First-principles data

crystal & symmetry & method & result \\
\hline
YSI & Pmmn, no. 59 & r2SCAN+rVV10 & unit cell volume 204.2 Å³; number of atoms in the cell 6 \\
RuRhNi$_2$ & P3m1, no. 156 & PET-OMat-S (machine-learned potential) & unit cell volume (Z = 1) 50.35 Å³ \\
Ba$_2$UPbO$_6$ & Fm$\bar{3}$m, no. 225 & MACE-MPA-0+D3(BJ) (machine-learned potential) & unit cell volume 737.3 Å³; number of formula units Z 4; volume per atom 18.43 Å³ \\
La$_3$SiN & Pm$\bar{3}$m, no. 221 & DFT-r2SCAN & unit cell volume (Z = 1) 126.1 Å³ \\
MgSnN2 & P3m1 & DFT-PBE & unit cell volume (4 atoms) 57.83 Å³; volume per atom 14.46 Å³ \\
In$_5$GaAs$_6$ & P$\bar{4}$m2, no. 115 & PET-MAD-S 1.6 (machine-learned potential) & unit cell volume (Z = 1) 329.5 Å³ \\
CaMg(PO$_4$)F & C2/c, no. 15 & DFT-r2SCAN & unit cell volume 363.8 Å³; number of atoms in the cell 32 \\
Fe$_2$VO$_4$F$_2$ & P4$_2$/mnm, no. 136 & r2SCAN+U & unit cell volume 189.9 Å³; number of formula units Z 2; volume per atom 10.55 Å³ \\